Calculated properties

compound; space group; theory; remark; result
CaFe2Si2; I4/mmm, #139; PET-OMat-S (machine-learned potential); doubtful: it relaxed to a cell whose proportions differ from the given one's by over 8%; "volume of the conventional unit cell 153.8 Å³; number of formula units Z 2; volume per atom 15.38 Å³"
Na2TeF6; P-31c; r2SCAN meta-GGA; -; volume of the conventional unit cell (18 atoms) 264.0 Å³
ordered Mg0.5Cd0.5Ni2Ga; Cmmm, #65; r2SCAN meta-GGA; -; "cell volume V 206.9 Å³; number of atoms in the cell 16"
IrCo2Ni; P-6m2; PET-OMat-S (machine-learned potential); -; "unit cell volume 48.35 Å³; number of formula units Z 1"